DFT results

With r²SCAN shifted to the HSE06 gap + spin-orbit coupling, we obtain for SrAgPoF (P4/nmm) a refractive index n (λ → ∞) of 2.79, an electronic dielectric constant of 7.76, an index of refraction at 589 nm of 2.99, an optical anisotropy Δn in the long-wavelength limit of 0.151, a birefringence at 589 nm of 0.058 and a photon energy at which the direct absorption coefficient reaches 1 μm⁻¹ of 0.79 eV.
Calculations on Sr5CaBr12 (C2/m, monoclinic) with r²SCAN+rVV10 shifted to the HSE06 gap yield a refractive index n (λ → ∞) of 1.74, an electronic dielectric constant of 3.03, an index of refraction at 589 nm of 1.77, an optical anisotropy Δn in the long-wavelength limit of 0.035, a birefringence at 589 nm of 0.037 and an Abbe number V_d of 35.
With r²SCAN+rVV10 shifted to the HSE06 gap, we obtain for CoVSe3 (Ama2, orthorhombic) a refractive index n (λ → ∞) of 4.38, an electronic dielectric constant of 19.2, an index of refraction at 589 nm of 2.95, an optical anisotropy Δn in the long-wavelength limit of 1.513, a birefringence at 589 nm of 0.732 and a photon energy at which the direct absorption coefficient reaches 1 μm⁻¹ of 0.96 eV.
With r²SCAN+U shifted to the HSE06 gap, we obtain for CuMoSbO6 (P42nm) a refractive index n (λ → ∞) of 2.43, an electronic dielectric constant of 5.88, an index of refraction at 589 nm of 2.77, an optical anisotropy Δn in the long-wavelength limit of 0.013, a birefringence at 589 nm of 0.208 and a photon energy at which the direct absorption coefficient reaches 1 μm⁻¹ of 2.24 eV.
With r²SCAN shifted to the HSE06 gap, we obtain for CeCuS2 (P21/c, monoclinic) a refractive index n (λ → ∞) of 2.70, an electronic dielectric constant of 7.31, an index of refraction at 589 nm of 3.14, an optical anisotropy Δn in the long-wavelength limit of 0.116, a birefringence at 589 nm of 0.388 and a photon energy at which the direct absorption coefficient reaches 1 μm⁻¹ of 2.10 eV.
With r²SCAN+U shifted to the HSE06 gap, we obtain for Mn2Am3Sb3O14 (R-3m, rhombohedral) a refractive index n (λ → ∞) of 2.07, an electronic dielectric constant of 4.30, an index of refraction at 589 nm of 2.25, an optical anisotropy Δn in the long-wavelength limit of 0.052, a birefringence at 589 nm of 0.147 and a photon energy at which the direct absorption coefficient reaches 1 μm⁻¹ of 2.23 eV.
Calculations on C5H9ErN2O8 (C2221) with r²SCAN+rVV10 shifted to the HSE06 gap yield a refractive index n (λ → ∞) of 1.59, an electronic dielectric constant of 2.54, an index of refraction at 589 nm of 1.61, an optical anisotropy Δn in the long-wavelength limit of 0.059, a birefringence at 589 nm of 0.061 and an Abbe number V_d of 51.
With r²SCAN shifted to the HSE06 gap, we obtain for RaTe2O6 (Cmcm) a refractive index n (λ → ∞) of 2.00, an electronic dielectric constant of 4.02, an index of refraction at 589 nm of 2.05, an optical anisotropy Δn in the long-wavelength limit of 0.101, a birefringence at 589 nm of 0.117 and an Abbe number V_d of 27.
With r²SCAN+rVV10 shifted to the HSE06 gap, we obtain for MgAs2Se4 (R-3m, rhombohedral) a refractive index n (λ → ∞) of 4.02, an electronic dielectric constant of 16.1, an index of refraction at 589 nm of 5.34, an optical anisotropy Δn in the long-wavelength limit of 0.416, a birefringence at 589 nm of 1.286 and a photon energy at which the direct absorption coefficient reaches 1 μm⁻¹ of 1.49 eV.
With r²SCAN shifted to the HSE06 gap, we obtain for K2TlVO4 (Pmmn) a refractive index n (λ → ∞) of 1.92, an electronic dielectric constant of 3.70, an index of refraction at 589 nm of 1.98, an optical anisotropy Δn in the long-wavelength limit of 0.034, a birefringence at 589 nm of 0.034 and an Abbe number V_d of 22.
With r²SCAN shifted to the HSE06 gap, we obtain for Tl2ZrW3O12 (C2) a refractive index n (λ → ∞) of 2.12, an electronic dielectric constant of 4.49, an index of refraction at 589 nm of 2.19, an optical anisotropy Δn in the long-wavelength limit of 0.090, a birefringence at 589 nm of 0.103 and an Abbe number V_d of 23.
Calculations on Mg2FeTaO6 (P21/m) with r²SCAN+U shifted to the HSE06 gap yield a refractive index n (λ → ∞) of 2.09, an electronic dielectric constant of 4.38, an index of refraction at 589 nm of 2.16, an optical anisotropy Δn in the long-wavelength limit of 0.029, a birefringence at 589 nm of 0.028 and an Abbe number V_d of 22.
Calculations on C3H4N6O (P21/c, monoclinic) with r²SCAN+rVV10 shifted to the HSE06 gap yield a refractive index n (λ → ∞) of 1.75, an electronic dielectric constant of 3.07, an index of refraction at 589 nm of 1.79, an optical anisotropy Δn in the long-wavelength limit of 0.286, a birefringence at 589 nm of 0.322 and an Abbe number V_d of 25.
With r²SCAN shifted to the HSE06 gap, we obtain for SrPbMo2O8 (I-4m2, tetragonal) a refractive index n (λ → ∞) of 1.99, an electronic dielectric constant of 3.98, an index of refraction at 589 nm of 2.05, an optical anisotropy Δn in the long-wavelength limit of 0.128, a birefringence at 589 nm of 0.142 and an Abbe number V_d of 26.
With r²SCAN shifted to the HSE06 gap, we obtain for Li2PuCl6 (P42/mnm, tetragonal) a refractive index n (λ → ∞) of 1.82, an electronic dielectric constant of 3.32, an index of refraction at 589 nm of 1.88, an optical anisotropy Δn in the long-wavelength limit of 0.044, a birefringence at 589 nm of 0.039 and a photon energy at which the direct absorption coefficient reaches 1 μm⁻¹ of 2.69 eV.
With r²SCAN shifted to the HSE06 gap, we obtain for Na3PO4·3H2O (R3, rhombohedral) a refractive index n (λ → ∞) of 1.52, an electronic dielectric constant of 2.30, an index of refraction at 589 nm of 1.53, an optical anisotropy Δn in the long-wavelength limit of 0.018, a birefringence at 589 nm of 0.019 and an Abbe number V_d of 80.
With r²SCAN+rVV10 shifted to the HSE06 gap, we obtain for K2NbBrCl6 (P1, triclinic) a refractive index n (λ → ∞) of 1.94, an electronic dielectric constant of 3.76, an index of refraction at 589 nm of 1.67, an optical anisotropy Δn in the long-wavelength limit of 0.269, a birefringence at 589 nm of 0.314 and a photon energy at which the direct absorption coefficient reaches 1 μm⁻¹ of 1.66 eV.
Calculations on Sr5GeSb2 (Pnma, orthorhombic) with r²SCAN+rVV10 shifted to the HSE06 gap yield a refractive index n (λ → ∞) of 3.24, an electronic dielectric constant of 10.5, an index of refraction at 589 nm of 3.89, an optical anisotropy Δn in the long-wavelength limit of 0.149, a birefringence at 589 nm of 0.540 and a photon energy at which the direct absorption coefficient reaches 1 μm⁻¹ of 1.06 eV.
With r²SCAN shifted to the HSE06 gap, we obtain for Na2LiIrH6 (P-3m1, trigonal) a refractive index n (λ → ∞) of 1.76, an electronic dielectric constant of 3.09, an index of refraction at 589 nm of 1.79, an optical anisotropy Δn in the long-wavelength limit of 0.044, a birefringence at 589 nm of 0.049 and an Abbe number V_d of 30.
Calculations on LuTiO3I (C2/m) with r²SCAN+rVV10 shifted to the HSE06 gap yield a refractive index n (λ → ∞) of 2.10, an electronic dielectric constant of 4.41, an index of refraction at 589 nm of 2.17, an optical anisotropy Δn in the long-wavelength limit of 0.101, a birefringence at 589 nm of 0.113 and an Abbe number V_d of 22.
With r²SCAN+rVV10 shifted to the HSE06 gap, we obtain for C6H16Cl2N2 (P21/c) a refractive index n (λ → ∞) of 1.60, an electronic dielectric constant of 2.56, an index of refraction at 589 nm of 1.62, an optical anisotropy Δn in the long-wavelength limit of 0.011, a birefringence at 589 nm of 0.012 and an Abbe number V_d of 60.
Calculations on CrSI (Pmmn, orthorhombic) with r²SCAN+rVV10 shifted to the HSE06 gap yield a refractive index n (λ → ∞) of 2.76, an electronic dielectric constant of 7.61, an index of refraction at 589 nm of 3.20, an optical anisotropy Δn in the long-wavelength limit of 0.270, a birefringence at 589 nm of 0.444 and a photon energy at which the direct absorption coefficient reaches 1 μm⁻¹ of 1.56 eV.
With r²SCAN shifted to the HSE06 gap, we obtain for Cs2Cu2HfS4 (C2/m, monoclinic) a refractive index n (λ → ∞) of 2.51, an electronic dielectric constant of 6.30, an index of refraction at 589 nm of 2.76, an optical anisotropy Δn in the long-wavelength limit of 0.360, a birefringence at 589 nm of 0.583 and a photon energy at which the direct absorption coefficient reaches 1 μm⁻¹ of 1.87 eV.
Calculations on KMnSb (P4/nmm, tetragonal) with r²SCAN+rVV10 shifted to the HSE06 gap yield a refractive index n (λ → ∞) of 2.79, an electronic dielectric constant of 7.76, an index of refraction at 589 nm of 3.53, an optical anisotropy Δn in the long-wavelength limit of 0.233, a birefringence at 589 nm of 0.583 and a photon energy at which the direct absorption coefficient reaches 1 μm⁻¹ of 1.83 eV.